## CuLaCaSeS2 in Cmcm
DFT-HSE06 results
calculated lowest direct bandgap: 2.20 eV
calculated SOC-corrected band gap: 2.15 eV

## PdCrAs in P-62m
DFT-r2SCAN results
imaginary part of the interband dielectric function at 0.5 eV: 15
imaginary part of the interband dielectric function at 0.75 eV: 14
imaginary part of the interband dielectric function at 1 eV: 21
imaginary part of the interband dielectric function at 1.25 eV: 24
imaginary part of the interband dielectric function at 1.5 eV: 24
imaginary part of the interband dielectric function at 2 eV: 20

## SnAu2AgBa in I-4m2
DFT-r2SCAN results
Au–Au nearest-neighbor distance: 2.76 Å
Ag–Au nearest-neighbor distance: 2.82 Å
Au–Sn nearest-neighbor distance: 2.82 Å
Ba–Au nearest-neighbor distance: 3.51 Å

## Fm-3m SrO(100) on F-43m InSb(110)
r2SCAN+rVV10 results
work of separation (WoS): 0.416 J m-2
minimum atom–atom distance between film and substrate: 2.18 Å
interfacial dipole shift: -2.02 eV

## Ac2ScN3 in C2/c, neutral N vacancy, N-rich
DFT-r2SCAN results
formation energy E_f: 3.60 eV

## Mg7Si4O14(OH)2 in C2
vdW-DF2 results
remark: in the model cell's axes, which needn't be the real crystal's
elastic constant C11: 233 GPa
elastic constant C12: 55.8 GPa
elastic constant C13: 74.0 GPa
elastic constant C33: 261 GPa
elastic constant C44: 80.1 GPa
elastic constant C66: 77.7 GPa

## beta-cristobalite SiO2 in I-42d, -2.4% biaxial strain in the (100) plane
DFT-r2SCAN results
remark: doubtful: two programs disagree under PBEsol
m_h* (harmonic average over directions): 4.330 m_0

## LaSb3 in Pm-3m
r2SCAN+rVV10 results
imaginary part of the interband dielectric function at 0.5 eV: 36
imaginary part of the interband dielectric function at 0.75 eV: 67
imaginary part of the interband dielectric function at 1 eV: 40
imaginary part of the interband dielectric function at 1.25 eV: 26
imaginary part of the interband dielectric function at 1.5 eV: 20
imaginary part of the interband dielectric function at 2 eV: 24

## ordered Cd0.5Zn0.5O in Cmmm
DFT-r2SCAN results
calculated largest gap near E_F: 0.451 eV
calculated gap between the highest occupied and lowest unoccupied levels: 0.451 eV

## InS in Pnnm
DFT-r2SCAN results
magnitude of e²qQ/h at the S site: 10.7 MHz
highest zero-field quadrupole resonance frequency of the S nuclei: 5.52 MHz

## Sn2Hf4N3 in C2/m
DFT-r2SCAN results
E_hull (compound itself excluded from the hull): 88 meV/atom
density of states at the Fermi level: 0.26 per eV per atom

## LiPtCl4 in C2/c
DFT-HSE06 results
largest unsigned sphere-projected magnetic moment among platinum sites: 0.54 Bohr magnetons
largest unsigned sphere-projected magnetic moment among chlorine sites: 0.15 Bohr magnetons

## ScCoCu in Imma
DFT-r2SCAN results
ω_p: 3.55 eV
root-mean-square Fermi velocity: 3.81 ×10⁵ m/s
product of resistivity and mean free path: 15.6 ×10⁻¹⁶ Ω m²
minimum plasma frequency: 3.41 eV
max. plasma freq.: 3.62 eV
figure of merit ρλ along the optimal transport axis: 15.1 ×10⁻¹⁶ Ω m²

## ZnGaInO4 in P2/m, Sn_In–V_Ga pair, an ordered alloy
DFT-HSE06 results
remark: the host may rearrange around Sn_In–v_Ga(+1); the host may rearrange around v_Ga(0); v_Ga can rearrange into a lower defect
E_b (positive means attraction) for (Sn_In–V_Ga)⁺¹ formed from Sn_In⁺¹ + V_Ga⁰: -0.03 eV

## CrFeAlB2 in Amm2
r2SCAN + SOC results
Cr orbital moment for magnetization along the c axis: 0.003 Bohr magnetons
Cr orbital magnetic moment (spin quantization axis along b): 0.003 Bohr magnetons

## KTlSi in P-6m2
GAM results
elastic constant C33: 29.53 GPa
elastic constant C44: 5.90 GPa
Poisson's ratio (Voigt–Reuss–Hill average): 0.240
speed of sound (longitudinal, polycrystalline): 3.011 km/s
shear sound speed (polycrystalline): 1.762 km/s
Debye temperature from elastic constants: 179.3 K